DFT results

Compound & Symmetry & Method & Result \\
\hline
2H-SnS$_{2}$ & P$\bar{3}$m1, #164 & revPBE+D3(BJ) & unit cell volume (3 atoms) 64.45 Å³ \\
Mg$_{2}$ScNbO$_{6}$ & P4/mmm, #123 & MACE-MPA-0 (machine-learned potential) & unit cell volume 129.4 Å³; number of atoms in the cell 10; volume per atom 12.94 Å³ \\
SnHg$_{2}$ZnTe$_{4}$ & P$\bar{4}$m2, #115 & hybrid DFT (HSE06) & unit cell volume (8 atoms) 288.7 Å³ \\
O3-NaRhO2 & R-3m & DFT (r2SCAN) & unit cell volume (hexagonal axes) 128.9 Å³; number of formula units Z 3 \\
Sn$_{2}$GeSi & I$\bar{4}$2d, #122 & DFT (r2SCAN) & unit cell volume 447.2 Å³; number of formula units Z 4 \\
Cd$_{4}$SnSe$_{5}$ & I4/mmm, #139 & HISS & unit cell volume (Z = 2) 471.4 Å³; volume per atom 23.57 Å³ \\
Zr$_{2}$FeN & P6$_{3}$/mmc, #194 & DFT-PBEsol & unit cell volume 114.2 Å³; number of formula units Z 2; volume per atom 14.28 Å³ \\
Zr$_{3}$Te & I$\bar{4}$, #82 & hybrid DFT (HSE06) & unit cell volume 726.0 Å³; number of atoms in the cell 32 \\
K$_{2}$Ba$_{2}$BiSb & P$\bar{4}$m2, #115 & PET-MAD-S 1.6 (machine-learned potential) & unit cell volume (Z = 2) 571.4 Å³ \\
Sc$_{2}$InO & Cmcm, #63 & DFT (r2SCAN) & unit cell volume (16 atoms) 280.3 Å³ \\
CoNi2Al6 & P-3m1 & DFT-PBE & unit cell volume 137.1 Å³; number of formula units Z 1 \\
ZnSc$_{2}$ZrN$_{4}$ & I$\bar{4}$, #82 & hybrid DFT (HSE06) & unit cell volume 225.3 Å³; number of atoms in the cell 16 \\
Ce2PCl2 & P-3m1 & r²SCAN+rVV10 & unit cell volume 138.6 Å³; number of formula units Z 1 \\
MgHfNiZn & F$\bar{4}$3m, #216 & DFT-PBEsol & unit cell volume (16 atoms) 247.8 Å³; volume per atom 15.48 Å³ \\
KMnSbI$_{6}$ & P312, #149 & DFT (r2SCAN) & unit cell volume 390.4 Å³; number of formula units Z 1 \\
Ca$_{2}$YScS$_{4}$ & P2/m, #10 & DFT (r2SCAN) & unit cell volume 167.8 Å³; number of atoms in the cell 8 \\